Computed values

* tetragonal RbGe (I41/acd, #142): r2SCAN electron density of states mass 1.1 m_e, effective density of conduction states at 300 K 2.7e+19 per cm³, distance to the next conduction band 0.00 eV, hole mass 1.1 m_e, hole density of states mass 0.96 m_e, effective density of valence states at 300 K 2.3e+19 per cm³
* monoclinic Ce2MnO2S2 (C2/m, #12): r2SCAN electron density of states mass 1.5 m_e, effective density of conduction states at 300 K 4.5e+19 per cm³, distance to the next conduction band of its spin 0.21 eV, hole mass 36 m_e, hole density of states mass 16 m_e, effective density of valence states at 300 K 1.6e+21 per cm³
* orthorhombic FrLiCu2Cl4 (I222, #23): r2SCAN+rVV10 electron density of states mass 0.59 m_e, effective density of conduction states at 300 K 1.1e+19 per cm³, distance to the next conduction band 1.03 eV, hole mass 2.1 m_e, hole density of states mass 2.0 m_e, effective density of valence states at 300 K 7.1e+19 per cm³
* orthorhombic RbCuUTe3 (Cmcm, #63): r2SCAN+rVV10 electron density of states mass 3.9 m_e, effective density of conduction states at 300 K 1.9e+20 per cm³, distance to the next conduction band of its spin 0.12 eV, hole mass 3.0 m_e, hole density of states mass 6.3 m_e, effective density of valence states at 300 K 3.9e+20 per cm³
* orthorhombic CuScSnSe3 (Cmcm, #63): r2SCAN electron density of states mass 1.7 m_e, effective density of conduction states at 300 K 5.5e+19 per cm³, distance to the next conduction band 0.31 eV, hole mass 0.98 m_e, hole density of states mass 2.7 m_e, effective density of valence states at 300 K 1.1e+20 per cm³
* FePdSbO6 (P-31c): r2SCAN+U electron density of states mass 13 m_e, effective density of conduction states at 300 K 1.2e+21 per cm³, distance to the next conduction band of its spin 0.00 eV, hole mass 2.5 m_e, hole density of states mass 5.6 m_e, effective density of valence states at 300 K 3.3e+20 per cm³
* monoclinic Fe2(SeO4)3 (P21/c, #14): r2SCAN+U electron density of states mass 7.7 m_e, effective density of conduction states at 300 K 5.3e+20 per cm³, distance to the next conduction band of its spin 0.00 eV, distance to the conduction bottom of the other spin 0.15 eV, hole mass 12 m_e, hole density of states mass 8.0 m_e
* monoclinic Tl4TiSe4 (P21/c, #14): r2SCAN+rVV10 electron density of states mass 8.1 m_e, effective density of conduction states at 300 K 5.8e+20 per cm³, distance to the next conduction band 0.00 eV, hole mass 3.3 m_e, hole density of states mass 5.6 m_e, effective density of valence states at 300 K 3.3e+20 per cm³
* monoclinic NaRuO2F2 (P21/c, #14): r2SCAN electron density of states mass 4.0 m_e, effective density of conduction states at 300 K 2e+20 per cm³, distance to the next conduction band of its spin 0.12 eV, hole mass 2.2 m_e, hole density of states mass 8.6 m_e, effective density of valence states at 300 K 6.4e+20 per cm³
* triclinic C22H16Cl2N6O4 (P-1, #2): r2SCAN+rVV10 electron density of states mass 11 m_e, effective density of conduction states at 300 K 9e+20 per cm³, distance to the next conduction band 1.31 eV, hole mass 20 m_e, hole density of states mass 11 m_e, effective density of valence states at 300 K 9.7e+20 per cm³
* monoclinic Rb2Nd2US6 (C2/m, #12): r2SCAN+rVV10 electron density of states mass 4.6 m_e, effective density of conduction states at 300 K 2.5e+20 per cm³, distance to the next conduction band of its spin 0.23 eV, hole mass 20 m_e, hole density of states mass 9.8 m_e, effective density of valence states at 300 K 7.7e+20 per cm³
* orthorhombic CsSc2F7 (Cmmm, #65): r2SCAN electron density of states mass 3.6 m_e, effective density of conduction states at 300 K 1.7e+20 per cm³, distance to the next conduction band 0.21 eV, hole mass 3.7 m_e, hole density of states mass 5.9 m_e, effective density of valence states at 300 K 3.6e+20 per cm³